First-principles data

Compound  Space group  Theory  Predicted energy of the 5d–4f luminescence of Ce³⁺ [eV]
orthorhombic barium carbonate  Pnma, No. 62  an estimate of Ce³⁺'s light (r2SCAN+U ΔSCF and a learned potential's force constants, scaled to measurement)  3.34
Rb2SrTaO3N  Pc, No. 7  an estimate of Ce³⁺'s light (r2SCAN+U ΔSCF and a learned potential's force constants, scaled to measurement)  1.86
RbBa2Sr2Ca2H5S4  Ccce, No. 68  an estimate of Ce³⁺'s light (r2SCAN+U ΔSCF and a learned potential's force constants, scaled to measurement)  1.69
Sr3(BO3)P  P63/mmc  an estimate of Ce³⁺'s light (r2SCAN+U ΔSCF and a learned potential's force constants, scaled to measurement)  2.52